Sr2Au2Zn3Si3 (C2) / vdW-DF / volume per atom: 21.8 A^3/atom
HfGa (I4$_1$/amd) / DFT-r2SCAN / per-atom electron population of the occupied Hf(5d) states: 3.0 / barycentre of the filled part of the Hf 5d band referenced to the Fermi energy: -1.84 eV / per-atom electron population of the occupied Ga(4s) states: 1.0 / barycentre of the filled part of the Ga 4s band referenced to the Fermi energy: -6.97 eV / per-atom electron population of the occupied Ga(4p) states: 2.4 / barycentre of the filled part of the Ga 4p band referenced to the Fermi energy: -2.81 eV
CaPd$_2$B (P6$_2$22) / DFT-r2SCAN / lightness (L*): 79 / CIELAB a*: 5 / b* value: 12 / C*$_{ab}$: 13
C$_8$H$_5$CoKO$_5$ (C2/c) / DFT-HSE06 / calculated band gap E$_g$: 3.34 eV
Sr$_3$Sn$_2$O$_7$ (Cmcm), neutral O vacancy defect, 4c site (0, 0.68, 0.25), under O-rich conditions / DFT-r2SCAN / formation energy before geometry optimization: 4.93 eV / change in net magnetisation: 0.0 μB
hexagonal nickel sulphide / PBE+D3 (remark: D3 may have made this false) / compression modulus: 146 GPa; vs experiment: bulk modulus = 156 GPa (NiAs type, diamond-anvil powder XRD)
Cs$_2$AgCl$_7$ (I4/mmm) / BEEF-vdW / ΔH$_f$: -1.11 eV/atom
NaTlZnCl$_4$ (P2$_1$/m) / r2SCAN+rVV10 / chlorine 3p band centre (filled states only, valence band top at zero): -1.67 eV
In2GeSe4 (C2/m), (110) surface, ending in Se over In / r2SCAN+rVV10 / surface energy per unit area: 0.37 J m-2
LiZrCoSi (P4$_2$/mmc) / DFT-r2SCAN / ρ: 5.712 g/cm3 / ⟨d$_{NN}$⟩: 2.596 Å
C19H16O (Cc) / r2SCAN+rVV10 / average QTAIM atomic volume of C: 10.7 Å3 / average QTAIM atomic volume of H: 6.5 Å3 / average QTAIM atomic volume of O: 19.2 Å3
Ca$_3$GeO(121) (Imma) with a Ca(110) (Fm-3m) overlayer / r2SCAN+rVV10 with HSE06 band edges (remark: this method failed a lab check: a barrier's change between two metals on one substrate) / barrier height Φ$_{Bn}$: 0.364 eV / barrier height Φ$_{Bp}$: 0.245 eV
Tb$_2$Cu(SO$_4$)$_2$(OH)$_4$ (P2$_1$/c) / DFT-r2SCAN / CBM effective mass: 8.80 m_0
amorphous Zr38La29Hf19Nb14 oxide / r2SCAN with HSE06's shift (remark: a learned potential made the glass) / calculated Tauc gap: 4.590 eV / refractive index (633 nm): 2.141
HfTi$_2$S$_6$ (P-31m) / rev-vdW-DF2 / ΔH$_f$: -1.46 eV/atom
rock-salt PbTe (Fm-3m) / r2SCAN+rVV10 and r2SCAN / wavenumber of the most intense infrared band: 35 cm-1 / band strength A of the most intense IR absorption: 1233 km/mol / summed IR intensity ΣI_IR: 1233 km/mol / highest polar LO phonon frequency: 119 cm-1; vs experiment: zone-centre LO phonon = 114 cm⁻¹ (unscreened LO frequency)